First-principles data

ThB2O5 (space group C2/c), at 300 K by r2SCAN meta-GGA => median speed (heat carriers) 3.6 km/s, median lifetime (heat carriers) 4.7 ps
InYBr6 (space group C2), temperature: 300 K by r2SCAN+rVV10 => median speed (heat carriers along the worst direction) 0.88 km/s, median lifetime (heat carriers along the worst direction) 13 ps
Gd2O2Te (space group I4/mmm), at 300 K by r2SCAN meta-GGA => median speed (heat carriers along the worst direction) 1.9 km/s, median lifetime (heat carriers along the worst direction) 16 ps
CuLaBaSe3 (space group Pnma), temperature: 300 K by r2SCAN+rVV10 => median speed (heat carriers along the best direction) 1.4 km/s, median lifetime (heat carriers along the best direction) 11 ps
3R-molybdenum sulfide selenide, temperature: 300 K by r2SCAN+rVV10 => median speed (heat carriers along the worst direction) 1.5 km/s, median lifetime (heat carriers along the worst direction) 110 ps
CuYBaSe3 (space group Cmcm), temperature: 600 K by r2SCAN+rVV10 => median speed (heat carriers along the worst direction) 1.8 km/s, median lifetime (heat carriers along the worst direction) 7.7 ps
Fe2Ca3N4 (space group Imm2), temperature: 600 K by r2SCAN meta-GGA => median speed (heat carriers along the best direction) 2.7 km/s, median lifetime (heat carriers along the best direction) 1.6 ps
orthorhombic NiLi2O2, temperature: 600 K by r2SCAN+U => median speed (heat carriers along the best direction) 4.6 km/s, median lifetime (heat carriers along the best direction) 2.7 ps